Simulation summary

With AFQMC on cohesion (with the RPA's size correction), we obtain for MoB₂O₆ (C2, no. 5) an auxiliary-field QMC cohesive energy E_coh of 6.08 eV/atom and a ratio of the correlation contribution to the total cohesive energy of 42 %.
With AFQMC on cohesion (with the RPA's size correction), we obtain for Pb3Ti2O7 (I4/mmm) an auxiliary-field QMC cohesive energy E_coh of 5.36 eV/atom and a ratio of the correlation contribution to the total cohesive energy of 50 %.